Simulation summary

r²SCAN run on C2HN3 [Cmc2_1, #36] finished: unit cell volume (24 atoms) = 138.2 Å³
r2SCAN+SOC run on Sc2ZrAlC [P4/mmm, #123] finished: unit cell volume = 90.99 Å³, number of atoms in the cell = 5
SG4 run on MgSc2Al [Fm-3m, #225] finished: unit cell volume (Z = 4) = 326.6 Å³
GGA-PBEsol run on K2Au3 [Immm, #71] finished: unit cell volume = 262.5 Å³, number of formula units Z = 2
r2SCAN+rVV10 run on cobalt sulfoantimonide (CoSbS) [P2_13, #198] finished: unit cell volume (12 atoms) = 196.1 Å³
r²SCAN run on Ni2RhTe2 [P21/m] finished: unit cell volume = 180.7 Å³, number of atoms in the cell = 10, volume per atom = 18.07 Å³
PBE+D3(BJ) run on platinum disulphide (PtS2) [P-3m1, #164] finished: unit cell volume (3 atoms) = 51.76 Å³
EAM (force field) run on body-centered cubic gold finished: unit cell volume (2 atoms) = 34.51 Å³
r2SCAN+rVV10 run on Sc2Sb [P4/nmm, #129] finished: unit cell volume (Z = 2) = 138.0 Å³
r2SCAN+SOC run on CdBiAs [P3m1] finished: unit cell volume = 79.78 Å³, number of formula units Z = 1
PET-OMat-S (machine-learned potential) run on HgPd2Cu3 [P-3m1, #164] finished: unit cell volume (6 atoms) = 87.03 Å³
r²SCAN run on BeGaAlSe4 [I-4, #82] finished: unit cell volume = 313.9 Å³, number of atoms in the cell = 14